r2SCAN+rVV10 gives Sr3MgO in #221 a formation energy relative to the convex hull of 68 meV atom⁻¹, a crystal binding energy relative to isolated atoms of 3.28 eV/atom, a total density of states (TDOS) at EF of 0.72 per eV per atom, a bare Sommerfeld coefficient of 8.45 mJ/(mol K²) and a ρ of 3.42 g/cm3.
DFT (r2SCAN) predicts that Sr2Ag5Zn12 in R-3m has a formation energy relative to the convex hull of 55 meV atom⁻¹, a crystal binding energy relative to isolated atoms of 2.03 eV/atom, a total density of states (TDOS) at EF of 0.38 per eV per atom, a bare Sommerfeld coefficient of 16.9 mJ/(mol K²) and a ρ of 7.42 g/cm3.